ZrTi (C2/m)
functional: EAM (force field)
cell volume V: 162.0 Å³
number of formula units Z: 4

SnBi2S2Te2 (I-4m2)
functional: MACE-MPA-0 (machine-learned potential)
cell volume (Z = 2): 427.8 Å³

TlGd3O6 (C2/m)
functional: r2SCAN
unit cell volume: 578.0 Å³
number of formula units Z: 4

ZrTa2C2 (Immm)
functional: HSEsol
unit cell volume (10 atoms): 136.2 Å³

CuSe (R3m)
functional: rSCAN
cell volume (hexagonal axes): 362.5 Å³
number of formula units Z: 9

HfS2 (R-3m)
functional: rVV10
conventional cell volume (hexagonal axes): 222.0 Å³
number of formula units Z: 3

VO2(R)
functional: PBEsol
volume of the conventional unit cell: 57.66 Å³
number of formula units Z: 2

La2SbSe (R-3m)
functional: r2SCAN
cell volume V (hexagonal axes, 12 atoms): 381.5 Å³